Simulation summary

CsCu2IBrCl in P21/m | r2SCAN+rVV10 | E_above_hull: 4 meV per atom | cohesion energy: 3.19 eV atom⁻¹ | volumetric mass density: 4.84 g/cm³ | formation energy per atom including spin-orbit coupling: -0.970 eV atom⁻¹
LaBi2O4I in P4/mmm | r²SCAN | E_above_hull: 0.0 meV per atom | cohesion energy: 4.69 eV atom⁻¹ | volumetric mass density: 7.89 g/cm³ | formation energy per atom including spin-orbit coupling: -1.939 eV atom⁻¹
Rb2KPaSe4 in P2/m | r2SCAN+rVV10 | E_above_hull: 27 meV per atom | cohesion energy: 4.10 eV atom⁻¹ | volumetric mass density: 4.71 g/cm³ | formation energy per atom including spin-orbit coupling: -1.578 eV atom⁻¹
Zn3Ga2Te6 in C2 | r2SCAN+rVV10 | E_above_hull: 12 meV per atom | cohesion energy: 2.84 eV atom⁻¹ | volumetric mass density: 5.67 g/cm³ | formation energy per atom including spin-orbit coupling: -0.458 eV atom⁻¹
Tl4US4 in C2/m | r2SCAN+rVV10 | E_above_hull: 0.0 meV per atom | cohesion energy: 4.02 eV atom⁻¹ | volumetric mass density: 7.86 g/cm³
Rb2LiPbBr5 in Cmc21 | r2SCAN+rVV10 | E_above_hull: 8 meV per atom | cohesion energy: 3.16 eV atom⁻¹ | volumetric mass density: 4.36 g/cm³ | formation energy per atom including spin-orbit coupling: -1.598 eV atom⁻¹
SiSeS in C2/m | r2SCAN+rVV10 | E_above_hull: 15 meV per atom | cohesion energy: 4.15 eV atom⁻¹ | volumetric mass density: 2.93 g/cm³; vs experiment: SiSeS (phase not stated): density 2.67 g/cm³ (orthorhombic, shock-synthesised, X-ray density)
SnSbF5 in Pbcm | r2SCAN+rVV10 | E_above_hull: 0.0 meV per atom | cohesion energy: 4.02 eV atom⁻¹ | volumetric mass density: 5.02 g/cm³ | formation energy per atom including spin-orbit coupling: -2.476 eV atom⁻¹
Cs3Li2Br5 in Imm2 | r2SCAN+rVV10 | E_above_hull: 0.0 meV per atom | cohesion energy: 3.23 eV atom⁻¹ | volumetric mass density: 4.09 g/cm³
KBa2RhH8 in P-3m1 | r²SCAN | E_above_hull: 42 meV per atom | cohesion energy: 2.94 eV atom⁻¹ | volumetric mass density: 3.92 g/cm³
CsIr(PO4)2 in C2/m | r²SCAN | E_above_hull: 11 meV per atom | cohesion energy: 5.01 eV atom⁻¹ | volumetric mass density: 4.64 g/cm³ | formation energy per atom including spin-orbit coupling: -1.910 eV atom⁻¹
U(P2S6)2 in I41/a | r2SCAN+rVV10 | E_above_hull: 0.0 meV per atom | cohesion energy: 3.90 eV atom⁻¹ | volumetric mass density: 3.02 g/cm³ | formation energy per atom including spin-orbit coupling: -0.535 eV atom⁻¹
SrUO2(TeO3)2 in C2/m | r2SCAN+rVV10 | E_above_hull: 28 meV per atom | cohesion energy: 5.27 eV atom⁻¹ | volumetric mass density: 6.13 g/cm³ | formation energy per atom including spin-orbit coupling: -2.293 eV atom⁻¹
KAgTiTe3 in P21/m | r2SCAN+rVV10 | E_above_hull: 7 meV per atom | cohesion energy: 3.55 eV atom⁻¹ | volumetric mass density: 5.55 g/cm³ | formation energy per atom including spin-orbit coupling: -0.790 eV atom⁻¹
KMnF3 in Imma | r2SCAN+U | E_above_hull: 0.0 meV per atom | volumetric mass density: 3.42 g/cm³; vs experiment: KMnF3 (perovskite, Pm-3m): density 3.395 g/cm³ (pycnometry)
K2BaSn2S4 in C2/m | r2SCAN+rVV10 | E_above_hull: 81 meV per atom | cohesion energy: 3.82 eV atom⁻¹ | volumetric mass density: 3.64 g/cm³ | formation energy per atom including spin-orbit coupling: -1.227 eV atom⁻¹
Rb3KCr2Cl9 in P-3m1 | r2SCAN+U+rVV10 | E_above_hull: 48 meV per atom | volumetric mass density: 2.90 g/cm³
KLiTe in P4/nmm | r2SCAN+rVV10 | E_above_hull: 0.0 meV per atom | cohesion energy: 2.94 eV atom⁻¹ | volumetric mass density: 3.27 g/cm³ | formation energy per atom including spin-orbit coupling: -1.254 eV atom⁻¹
Rb4SmTm3Se8 in R-3m | r2SCAN+rVV10 | E_above_hull: 4 meV per atom | volumetric mass density: 5.70 g/cm³
C9H13NO4 in Cc | r2SCAN+rVV10 | E_above_hull: 138 meV per atom | cohesion energy: 4.71 eV atom⁻¹ | volumetric mass density: 1.46 g/cm³
PdTe2Se4I2 in P-1 | r2SCAN+rVV10 | E_above_hull: 23 meV per atom | cohesion energy: 2.70 eV atom⁻¹ | volumetric mass density: 5.53 g/cm³ | formation energy per atom including spin-orbit coupling: -0.122 eV atom⁻¹
Cs3HoTm2Se6 in C2/m | r2SCAN+rVV10 (remark: 4f levels left out) | E_above_hull: 1 meV per atom | volumetric mass density: 6.12 g/cm³
Pb2Cu(PO4)2 in C2/m | r²SCAN | E_above_hull: 1 meV per atom | cohesion energy: 4.94 eV atom⁻¹ | volumetric mass density: 5.80 g/cm³ | formation energy per atom including spin-orbit coupling: -1.882 eV atom⁻¹
Hf2TiNi4Sb4 in I-42m | r²SCAN | E_above_hull: 9 meV per atom | cohesion energy: 4.85 eV atom⁻¹ | volumetric mass density: 8.81 g/cm³ | formation energy per atom including spin-orbit coupling: -0.645 eV atom⁻¹
CsTm2Cu3Se5 in Cmcm | r²SCAN (remark: 4f levels left out) | E_above_hull: 8 meV per atom | volumetric mass density: 6.87 g/cm³
CoMoTeO6 in P21212 | r2SCAN+U+rVV10 | E_above_hull: 12 meV per atom | volumetric mass density: 5.44 g/cm³ | formation energy per atom including spin-orbit coupling: -1.540 eV atom⁻¹
Ba6IrAu in C2/m | r2SCAN+rVV10 | E_above_hull: 8 meV per atom | cohesion energy: 3.40 eV atom⁻¹ | volumetric mass density: 5.05 g/cm³ | formation energy per atom including spin-orbit coupling: -0.289 eV atom⁻¹
LaAu3F12 in R-3c | r²SCAN | E_above_hull: 0.0 meV per atom | cohesion energy: 3.57 eV atom⁻¹ | volumetric mass density: 5.98 g/cm³ | formation energy per atom including spin-orbit coupling: -2.043 eV atom⁻¹
BaLuCuSe3 in Cmcm | r2SCAN+rVV10 | E_above_hull: 0.0 meV per atom | cohesion energy: 4.99 eV atom⁻¹ | volumetric mass density: 6.86 g/cm³
Na5AsS4Cl2 in Amm2 | r2SCAN+rVV10 | E_above_hull: 48 meV per atom | cohesion energy: 3.26 eV atom⁻¹ | volumetric mass density: 2.23 g/cm³
Cs2CdCl3F in Immm | r2SCAN+rVV10 | E_above_hull: 23 meV per atom | cohesion energy: 3.30 eV atom⁻¹ | volumetric mass density: 4.08 g/cm³
KAgMnBr4 in P21/m | r2SCAN+U+rVV10 | E_above_hull: 70 meV per atom | volumetric mass density: 4.16 g/cm³